First-principles data

We ran r2SCAN+U on Sr2NbVO6 (I4/m) and found that its quadrupole coupling size (Nb) is 16.0 MHz, its highest NQR line (Nb) is 2.66 MHz, its field gradient Vzz (V) is -7.74 ×10²¹ V/m², its field gradient's asymmetry (V) is 0.00, its quadrupole coupling size (V) is 9.73 MHz and its highest NQR line (V) is 2.08 MHz. We ran r2SCAN+rVV10 on Pr2Br5 (#11) and found that its distance to the next valence band of its spin is 0.00 eV. We ran HSE06 on ErRbGeBr6 (#149) (remark: 4f levels left out) and found that its calculated band gap is 4.38 eV. We ran r2SCAN+rVV10 on I4/mcm Ta5Ge3(110) on P63/mmc Ti(0001) and found that its work of separation is 4.76 J/m², its shortest distance across is 2.65 Å and its contact potential is -0.58 eV. We ran r2SCAN on Ga2AgSc (#62) and found that its mean Bader charge (Sc) is 1.52 e, its mean Bader charge (Ag) is -0.62 e and its mean Bader charge (Ga) is -0.45 e. When Ta2ScCs3O8 (#164) is calculated with r2SCAN shifted to the HSE06 gap, the refractive index at 589 nm (across c) is 1.82 and the refractive index at 589 nm (along c) is 1.83. When spinel MgYb2Se4 is calculated with HSE06, the sizes of the largest moments within atomic spheres (Yb) is 0.97 μB. We ran HSE06 on tantalum substituting for aluminum (Ta_Al) in YAG (Al5Y3O12) (site 16a at 0 0 0) and found that its transition level above valence band (-1/-2) is 6.25 eV and its transition level below conduction band (-1/-2) is 0.06 eV. We ran r2SCAN+rVV10 on Zn(NH3)CO3 (#33) and found that its gap slope with pressure is 64.4 meV/GPa, its calculated gap slope with log volume is -1.46 eV, its calculated least direct gap slope with log volume is -1.46 eV and its hydrostatic bulk modulus is 22.6 GPa. When BiSn4La3 (#140) is calculated with r2SCAN, the bulk modulus is 55 GPa. We ran strained cells' stresses (r2SCAN+rVV10) on ordered Mg0.5Cd0.5Sb2 (#22) (temperature: 600, bands: hse06, carriers: electrons, doping: 19) and found that its longitudinal modulus, as AMSET was given it is 55 GPa. When the AlSb0.0625As0.9375/In0.0625Al0.3125Ga0.625As heterojunction (substrate: AlSb0.0625As0.9375(001)) is calculated with HSE06 + SOC, the electron barrier from the first layer into the second is 0.0175 eV, the hole barrier from the first layer into the second is -0.283 eV, the calculated first layer's gap is 1.86 eV and the calculated second layer's gap is 1.59 eV. We ran r2SCAN on LiSrGe2 (Pnma) and found that its shear modulus is 31.7 GPa, its Young's modulus is 76.3 GPa, its Poisson ratio is 0.20, its density is 4.30 g/cm³, its hydrostatic bulk modulus is 42.2 GPa and its universal anisotropy index is 0.32. When the (100) surface plane of Cu4Ni4Pt (#139) (7.6 Å film) is calculated with r2SCAN (remark: doubtful), the work function is 4.23 eV. We ran r2SCAN on MoGdO4F (#14) (at 600 K) and found that its lattice thermal conductivity is 1.3 W/(m K), its isotopically pure lattice thermal conductivity is 1.3 W/(m K), its lattice thermal conductivity in 100 nm grains is 1.2 W/(m K), its lattice thermal diffusivity is 0.49 mm²/s, its isochoric heat capacity is 2.64 MJ/(m³ K) and its heat capacity weighted anharmonic linewidth percent of frequency is 7.9. When pyrochlore Sn2Lu2O7 is calculated with HSE06, the calculated least direct gap is 4.42 eV and the calculated band gap with spin-orbit coupling is 4.40 eV. When free carriers (electrons) in Ca3Sr2P4 (#14) is calculated with r2SCAN + SOC (remark: The undoped crystal's own electrons and holes change the coefficient by 10 μV/K or more up to 10¹⁸ per cm³ at 900 K, and the second set's often at heavier doping and lower temperature too. Those values hang on the gap, and on giving electrons and holes the same relaxation time. r2SCAN usually makes a gap too narrow. HSE06 gives these bands a gap of 1.53 eV), the Seebeck coefficient at 900 K (doping 1e+18 per cm³) is -511 μV/K, the Seebeck coefficient at 900 K (doping 1e+19 per cm³) is -575 μV/K, the Seebeck coefficient at 900 K (doping 1e+20 per cm³) is -382 μV/K and the Seebeck coefficient at 900 K (doping 1e+21 per cm³) is -179 μV/K. We ran r2SCAN+rVV10 on YCa2SrTe4 (#10) and found that its states at Fermi level with spin-orbit coupling is 0.29 per eV per atom. We ran r2SCAN on AlIn3AsBi3 (#25) and found that its mean distance from In to its 4 nearest neighbours is 2.861 Å. We ran r2SCAN+rVV10 on ScGe2(001) [Cmcm]/TiSi2(111) [Fddd] and found that its work of separation is 1.79 J/m², its shortest distance across is 2.34 Å and its contact potential is -0.350 eV. When InPtEu (#62) is calculated with r2SCAN, the field gradient Vzz (Eu) is 6.75 ×10²¹ V/m², the field gradient's asymmetry (Eu) is 0.06, the quadrupole coupling size (Eu) is 147 MHz, the highest NQR line (Eu) is 44.2 MHz, the field gradient Vzz (In) is -8.63 ×10²¹ V/m² and the field gradient's asymmetry (In) is 0.31. We ran r2SCAN+rVV10 with HSE06 band edges on a chlorine vacancy (V_Cl) in WO2Cl2 (#26) (in equilibrium with the phases into which the crystal would decompose) (remark: further charges may be stable) and found that its formation energy with Fermi level at valence band top (charge +1) is -1.35 eV and its formation energy with Fermi level at valence band top (charge 0) is 0.91 eV. We ran LDA on the (010) surface plane of CdPb5S6 (#12) (18.5 Å film) (remark: doubtful: it includes the strain energy of another functional's geometry) and found that its surface energy is 0.56 J/m². When RbNa(BF4)2 (R-3m) is calculated with r2SCAN, the volume is 12.8 Å³ per atom. When Ni12VSi3 (#123) is calculated with r2SCAN, the net moment is 0.01 μB per atom. We ran r2SCAN on ZnAgSb (#39) and found that its colour CIELAB (L*) is 78, its colour CIELAB (a*) is 0.00, its colour CIELAB (b*) is -1 and its colour CIELAB (C*) is 1. When SrRbSb (#62) is calculated with r2SCAN+rVV10, the field gradient Vzz (Rb) is 2.40 ×10²¹ V/m², the field gradient's asymmetry (Rb) is 0.76, the quadrupole coupling size (Rb) is 7.74 MHz, the highest NQR line (Rb) is 4.22 MHz, the field gradient Vzz (Sr) is 2.32 ×10²¹ V/m² and the field gradient's asymmetry (Sr) is 0.38. When UIBrF (#160) is calculated with r2SCAN+rVV10, the electron mass (in the ab plane) is 0.85 m_e and the electron mass (along c) is 33 m_e. When CaY2TiO6 (R3) (on the lattice of CaIn2TiO6) is calculated with G0W0+BSE, the binding energy of the lowest direct exciton is 1.151 eV, the energy of the lowest bright exciton is 5.421 eV and the refractive index at 589 nm with excitons is 2.054. When Cu3Ba2O5 (#65) (double counting: fixed, bands: pbesol, kelvin: 600) is calculated with PBEsol+DMFT at 600 K with a fixed double counting, paramagnetic, the paramagnet's gap by DMFT is 0.0 eV, the mass enhancement by DMFT is 2.75, the electronic heat capacity coefficient γ by DMFT, per formula unit is 27.6 mJ/(mol K²), the paramagnet's largest lasting local moment along one axis by DMFT is 0.42 μB and the largest instantaneous local moment along one axis by DMFT is 0.835 μB. When Zn3CaSi (#74) is calculated with r2SCAN, the permittivity at 633 nm (ε1) is 2.4 and the permittivity at 633 nm (ε2) is 19. When BiAl(BO3)2 (C2) is calculated with DD-RSH-CAM with spin-orbit coupling, the calculated band gap is 7.15 eV.